First-principles data

Task: estimate the r2SCAN+rVV10 result for Sb$_4$As$_3$Se (space group Pm, #6).
Answer: states at the Fermi level 0.36 per eV per atom

Q: What does r²SCAN give for intermetallic BaAu (space group Pnma, #62)?
A: The states at the Fermi level is 0.64 per eV per atom.

Q: What does r²SCAN give for lithium chromium nitride (Li$_5$Cr$_2$N$_5$) (space group P-1, #2)?
A: The states at the Fermi level is 0.11 per eV per atom.

Q: What does r²SCAN give for Y3PdPt (space group P-1)?
A: The states at the Fermi level is 0.85 per eV per atom.

Task: estimate the r²SCAN result for intermetallic AgZnIn$_3$ (space group P2$_1$/m, #11).
Answer: states at the Fermi level 0.32 per eV per atom

Task: estimate the r²SCAN result for intermetallic Nb$_3$WMo$_2$ (space group Imma, #74).
Answer: states at the Fermi level 0.56 per eV per atom

Q: What does r²SCAN give for intermetallic Co$_2$Pd$_2$Pt (space group Immm, #71)?
A: The states at the Fermi level is 0.67 per eV per atom.

Q: What does r²SCAN give for LaY2Pt2 (space group P4/mbm)?
A: The states at the Fermi level is 0.93 per eV per atom.

Task: estimate the r2SCAN+rVV10 result for Sr$_8$As$_5$P (space group I-4, #82).
Answer: states at the Fermi level 0.88 per eV per atom

Q: What does r²SCAN give for zirconium iridium selenide (Zr$_6$IrSe$_2$) (space group P-62m, #189)?
A: The states at the Fermi level is 0.51 per eV per atom.

Task: estimate the r²SCAN result for intermetallic ScMg$_3$Rh$_4$ (space group R-3m, #166).
Answer: states at the Fermi level 0.43 per eV per atom

Task: estimate the r²SCAN result for intermetallic LaCu$_2$Ga (space group P6$_3$/mmc, #194).
Answer: states at the Fermi level 0.76 per eV per atom